DFT results

Crystal  Symmetry  System  Method  Remark  Result
MgNi₂O₄  I4₁/amd  temperature: 600 K  r2SCAN+U  -  frequency below which phonons contribute 50% of κL in 100 nm grains 114 cm^-1; frequency below which phonons contribute 90% of κL in 100 nm grains 355 cm^-1
magnesium germanium nitride (MgGeN₂)  I4̄2d  point defect V_Mg  HSE06  further charges may be stable  transition level (2+/4+) above Ev 0.35 eV; transition level (2+/4+) below Ec 3.60 eV; transition level (0/2+) above Ev 0.67 eV; transition level (0/2+) below Ec 3.29 eV; acceptor level (1-/0) above Ev 1.47 eV; acceptor level (1-/0) below Ec 2.49 eV
Al₅Co₄Mo  P4/mmm  -  rev-vdW-DF2  -  density of states N(E) averaged over approximately EF ± 0.2 eV 0.652 states/eV per atom
C₂₀H₂₆N₄O₆  P1̄  -  HSE06  -  calculated energy gap 4.59 eV
Ag₂FeMn₂O₁₂P₃  C2  -  r2SCAN+U  -  c-axis electron effective mass 16 m_e; electron effective mass me* along the b direction 29 m_e
CaCuNiSi₂  I4̄m2  -  r2SCAN  -  EFG Vzz (Si) 1.83 ×10²¹ V/m²; asymmetry parameter of the electric field gradient at Si 0.53
AgTi  Pmma  ε_biax = +1.2% in the (010) plane  PET-OMat-S (machine-learned potential)  without LO-TO splitting  top zone-centre optical mode 192 cm^-1
a-SiCaON (36.6 at.% Si, 2.8 at.% Ca, 29.7 at.% O and 30.9 at.% N)  -  -  r2SCAN+rVV10  a learned potential made the glass  specific heat capacity in the harmonic approximation at 500 K 0.950 J g⁻¹ K⁻¹; specific heat capacity in the harmonic approximation at 600 K 1.02 J g⁻¹ K⁻¹
Ag₂MgSSe₃Si  Cm  -  r2SCAN  -  ⟨ħω_LO⟩ 33 meV
Gd₂O₅Zr  P2₁/c  -  HSE06, on the structure from r2SCAN  -  clamped-ion dielectric permittivity ε(∞) 4.10
Li₄Sb₄Sr₃  Immm  -  r2SCAN + SOC  The undoped crystal's own electrons and holes change the coefficient by 10 μV/K or more up to 10²⁰ per cm³ at 300 K, up to 10²¹ at 600 K and up to 10²¹ at 900 K, and the second set's often at heavier doping and lower temperature too. Those values, of which some even have their sign reversed, hang on the overlap, and on giving electrons and holes the same relaxation time. r2SCAN can close a real gap. HSE06 gives these bands no gap  σa/τ (undoped, 300 K) 22 ×10¹⁸ per Ω m s; σa/τ (undoped, 600 K) 24 ×10¹⁸ per Ω m s; σa/τ (undoped, 900 K) 27 ×10¹⁸ per Ω m s; undoped electrical conductivity over relaxation time along the b axis at 300 K 57 ×10¹⁸ per Ω m s; undoped electrical conductivity over relaxation time along the b axis at 600 K 62 ×10¹⁸ per Ω m s; undoped electrical conductivity over relaxation time along the b axis at 900 K 68 ×10¹⁸ per Ω m s
GeNb₂O₆  Cc  -  r2SCAN  signs depend on the cell's orientation  Pockels coefficient r31 1.48 pm/V; Pockels coefficient r21 1.19 pm/V; Pockels coefficient r23 1.05 pm/V; Pockels coefficient r33 -0.74 pm/V
HfIr₈Mg₃  P3m1  in the Mg₃HfCo₈ lattice  HSE06  -  density of states N(E) averaged over approximately EF ± 0.4 eV 0.309 states/eV per atom
Cl₃F₂Rb₂Sb  P1̄  -  r2SCAN+rVV10  -  B/G ratio 2.26; longitudinal sound velocity 3.08 km/s; S-wave velocity VS 1.63 km/s; Debye velocity 1.82 km/s; ΘD 184 K; amorphous limit of the lattice thermal conductivity 0.41 W/(m·K)
cubic ScS(100) on a tetragonal NbPd₃(001) substrate  -  -  r2SCAN+rVV10  -  W_sep 2.04 J m⁻²; minimum interfacial distance 2.37 angstrom; work function of ScS minus that of NbPd₃ -2.00 eV
FeRhIrGa  F-43m  -  r2SCAN  -  magnetization M 1.15 μB per atom
AuNaO₄Pd  Imma  -  r2SCAN  -  conduction-band effective mass 5.80 m_e
HfWZr2C4  Pmmm  -  AM05  doubtful: it includes the strain energy of another functional's geometry  formation energy -0.70 eV atom⁻¹
Al₄CdSSb₄  I4̄  -  r2SCAN  -  density ρ 4.36 g/cm^3; decomposition energy (negative if stable) 75 meV per atom; crystal binding energy relative to isolated atoms 3.19 eV atom⁻¹
Fe₂Rh  I4/mmm  -  r2SCAN  -  incompressibility 201 GPa
Co₂Ta₃W  Fmm2  ε_biax = -0.75% in the (001) plane  EAM (force field)  -  lowest zone-center optical phonon frequency (negative if imaginary) 83.56 cm^-1
CoGe₂Y  Immm  -  r2SCAN  -  EFG Vzz (Co) -3.71 ×10²¹ V/m²; asymmetry parameter of the electric field gradient at Co 0.59; modulus of the cobalt nuclear quadrupole coupling e²Qq/h 37.7 MHz; highest nuclear quadrupole resonance frequency of cobalt 7.77 MHz
Y2PtAl8  P4/mmm  -  r2SCAN  -  EFG Vzz (Y) 0.68 ×10²¹ V/m²; asymmetry parameter of the electric field gradient at Y 0.00
Br₆Cs₂InTl  Fm3̄m  -  r2SCAN+rVV10  -  conduction-band effective mass 0.31 m_e